r2SCAN gives Pr2ThS5 (Pnma, #62) an elastic constant (C11) of 106 GPa, an elastic constant (C12) of 52.7 GPa, an elastic constant (C13) of 46.8 GPa, an elastic constant (C22) of 149 GPa, an elastic constant (C23) of 51.8 GPa and an elastic constant (C33) of 126 GPa.

r2SCAN gives Pd2PtAg6 (C2/m, #12) a permittivity at 633 nm (ε1) of -6.8 and a permittivity at 633 nm (ε2) of 15.

r2SCAN gives TiNb3N4 (Pm-3m, #221) a shear modulus of 147.5 GPa and a Young's modulus of 383 GPa.

PET-OMAD-S+D3(BJ) (machine-learned potential) gives HRhS2 (Pmn21, #31) (+2% biaxial strain in the (010) plane, other dimensions held) (remark: without LO-TO splitting) a highest zone-center phonon of 2467 cm-1.

r²SCAN+rVV10 predicts that Na2CuP (Cmcm, #63) has a shear modulus of 24 GPa and a Young's modulus of 60 GPa.

r2SCAN predicts that CuScZrSe4 (Imma) has a rms displacement along one axis at 0 K (Cu) of 0.050 Å, a rms displacement along one axis at 0 K (Sc) of 0.048 Å, a rms displacement along one axis at 0 K (Zr) of 0.041 Å and a rms displacement along one axis at 0 K (Se) of 0.042 Å.

r2SCAN gives the oxygen interstitial neighboring a substitutional scandium impurity at the silicon site in 4H-silicon carbide a transition level above valence band (+1/0) of 0.04 eV, a transition level above valence band (0/-1) of 0.82 eV and a transition level above valence band (-1/-3) of 2.40 eV.

r2SCAN predicts that BiIn2UO8 (Cmmm, #65) has a states at Fermi level with spin-orbit coupling of 0.10 per eV per atom.

r²SCAN+rVV10 predicts that Bi2Te3 (C2/m) (remark: elastically unstable) has an elastic constant (C11) of 41.4 GPa, an elastic constant (C12) of 12.1 GPa, an elastic constant (C13) of 14.7 GPa, an elastic constant (C22) of 71.0 GPa, an elastic constant (C23) of 19.4 GPa and an elastic constant (C33) of 25.5 GPa.

PBEsol + SOC gives Hf2GaN (P63/mmc, #194) a phonon energy below which half of the resistivity at 77 K lies of 12 meV.

r²SCAN+rVV10 predicts that Th3P4-type U3Sb4 has a mean Bader charge (U) of 1.45 e and a mean Bader charge (Sb) of -1.08 e.

r2SCAN predicts that BeP2O6 (beryllium metaphosphate) (C2221, #20) has a density of 2.43 g/cm³.

r2SCAN gives FeBi2F8 (C2/m) (+1.5% biaxial strain in the (001) plane, other dimensions held) a magnetic moment of 0.36 μB/atom.

a test of r²SCAN+U's magnetic order (no splitting calculated) predicts that Co2Fe6VO8(PO4)3 (P1, #1) (remark: not an altermagnet) has a mean altermagnetic splitting in HSE06 of 0.000 eV.

r2SCAN predicts that Ag6AuZn2 (C2/m, #12) has an electrons per atom (filled shells, Ag 4d) of 9.9, a band centre from the Fermi level (filled shells, Ag 4d) of -4.92 eV, an electrons per atom (filled shells, Au 5d) of 9.8, a band centre from the Fermi level (filled shells, Au 5d) of -4.84 eV, an electrons per atom (filled shells, Zn 3d) of 10 and a band centre from the Fermi level (filled shells, Zn 3d) of -7.76 eV.

PET-OMat-S (machine-learned potential) gives YIn2S3 (P-3m1, #164) a lowest optical phonon at the zone centre (negative if imaginary) of -125.8 cm⁻¹.

r2SCAN gives Sc3IrIn3Si2 (P-62m, #189) a reflectance (450 nm) of 52 %, a reflectance (550 nm) of 46 %, a reflectance (633 nm) of 49 % and a reflectance (650 nm) of 50 %.

r2SCAN predicts that Mg2ZnCd3Se4Te2 (P1, #1) has an electron effective mass of 0.14 m_e.

HSE06 gives Hf5ZrMnCd5 (Imm2, #44) a calculated band gap of 0.00 eV.

r²SCAN+rVV10 gives ZnIn2Bi (R3m) an electrons per atom (filled shells, Zn 3d) of 10, a band centre from the Fermi level (filled shells, Zn 3d) of -7.71 eV, an electrons per atom (filled shells, In 5s) of 1.4, a band centre from the Fermi level (filled shells, In 5s) of -5.10 eV, an electrons per atom (filled shells, In 5p) of 2.0 and an electrons per atom (filled shells, Bi 6s) of 1.7.

a thermal average over PBEsol's bands (fitted to HSE06's) gives ZnAlON (Pmc21, #26) an electrons' conductivity mass on HSE06's bands of 0.291 mₑ.

PBEsol+SOC gives Rb2VF4 (I4/mmm, #139) (-1% biaxial strain in the (001) plane) a largest spin moment on one atom of 2.619 μB and a largest orbital moment on one atom, in size of 0.040 μB.

r²SCAN+rVV10 gives a substitutional chlorine impurity at the oxygen site (2-fold site) in CuSiO3 (copper metasilicate) (Pmma, #51) (1 in 18) (remark: not the ground state) a substitution energy of 3.98 eV.

r²SCAN+rVV10 with HSE06 band edges predicts that Sr vacancy in SrIn2P2 (P63/mmc) (in the growth that favours it most) (remark: further charges may be stable) has a formation energy with Fermi level at valence band top (charge -2) of 1.50 eV.